Calculated properties

| crystal | symmetry | system | method | remark | substitution energy [eV] |
|---|---|---|---|---|---|
| MgTiNi4 | F-43m, cubic | Co_Ni defect, 1 in 16 | r2SCAN meta-GGA | - | 0.50 |
| dicalcium cuprate (Ca2CuO3) | Immm, orthorhombic | Ga_Cu defect, 1 in 5 | PET-OMat-S (machine-learned potential) | - | -1.09 |
| TiMoMn4 | F-43m | Cd substituting for Mn, 1 in 16 | HSE06 hybrid DFT | doubtful: it includes the strain energy of another functional's geometry | 0.58 |
| orthorhombic copper germanate | Pmma, orthorhombic | Te_Cu defect, 1 in 8 | PET-OMat-S+D3(BJ) (machine-learned potential) | not the ground state | 0.93 |
| Sr2AgCu3P4 | C222, orthorhombic | Ni_Cu defect (5-fold site), 1 in 9 | BEEF-vdW | - | -0.77 |
| Co4Al13 | Pnnm, orthorhombic | Hg_Al defect (site 8 of 15), 1 in 78 | r2SCAN+rVV10 | - | 1.35 |
| Ca2Bi2O7 | Imma | Zr substituting for Bi (site 1 of 2), 1 in 8 | DFT (PBEsol) | - | -5.66 |
| GeSiO4 | Pmmm | S substituting for O (next to 3 Ge), 1 in 32 | r2SCAN+rVV10 | doubtful: it includes the strain energy of another functional's geometry | 7.05 |
| InFeB2O6 | R-3, rhombohedral | Pb_In defect, 1 in 4 | r2SCAN meta-GGA | not the ground state | 2.57 |
| A15 Cr3Pt | Pm-3n | Mn substituting for Pt, 1 in 8 | DFT-LDA | doubtful: it includes the strain energy of another functional's geometry | 0.02 |
| LaInPo2 | Amm2, orthorhombic | Tl_In defect, 1 in 6 | DFT (PBEsol) | - | 0.08 |
| AuCu4In | F-43m, cubic | Ge_In defect, 1 in 4 | DFT-LDA | doubtful: it includes the strain energy of another functional's geometry | 0.71 |